Computed values

Calculations on tetragonal germanium dioxide with GGA-PBE yield a m$_{h}$* (harmonic average over directions) of 1.332 m₀. With r²SCAN, we obtain for AlSr$_{2}$SbO$_{6}$ in I4/m a magnetic moment per atom of 0.0 μB per atom. With r²SCAN, we obtain for Rb7CuF9 in P4/mmm a theoretical density of 4.03 g cm⁻³, an E$_{compound}$ − E$_{competing}$ phases of 15 meV atom⁻¹, a cohesive energy of 3.72 eV per atom and a DOS at E$_{F}$ of 0.06 per eV per atom. With r²SCAN, we obtain for Al$_{3}$Pt$_{2}$RuTh$_{3}$ in P-62m a formation energy of -1.0 eV per atom. With r²SCAN, we obtain for PaSe in R-3m (no spin) a theoretical density of 10.92 g cm⁻³, a cohesive energy of 5.76 eV per atom and a DOS at E$_{F}$ of 1.739 per eV per atom. Calculations on AlYN$_{2}$ in P3m1 with GGA-PBEsol yield a compression modulus of 138 GPa. With WC, we obtain for boron nitride in F-43m (+2.4% strain along [110], no Poisson relaxation) an effective mass of electrons of 0.38 m₀. With a fit to the RPA's screening (on r2SCAN's bands), we obtain for SiPN3 in Cc an inverse screening length μ of 1.41 Å⁻¹.